Computed values

SrIr2Ge2 (I4/mmm) by r2SCAN+rVV10 => cell volume V (10 atoms) 187.6 Å³
Cs6RbPdTe2 (P1, No. 1) by PBE => cell volume V (20 atoms) 1226 Å³, volume per atom 61.29 Å³
Sn2SiSe3S (Cc, No. 9) by MACE-MPA-0 (machine-learned potential) => cell volume V (28 atoms) 845.6 Å³
TiNbC2 (R-3m, No. 166) by r²SCAN => cell volume V (hexagonal axes, Z = 3) 128.5 Å³, volume per atom 10.71 Å³